Calculated properties

R3m GeTe(11-20) on P-4m2 AlInAs2(001) [zincblende (100)]
functional: r2SCAN+rVV10 with HSE06 band edges
barrier height for electrons going from AlInAs2 to GeTe: -0.19 eV

F-43m InAs(110) on I-42d CuGaTe2(110)
functional: r2SCAN+rVV10 with dielectric-dependent hybrid r2SCAN band edges
remark: this method missed its lab check
barrier height for electrons going from CuGaTe2 to InAs: -1.12 eV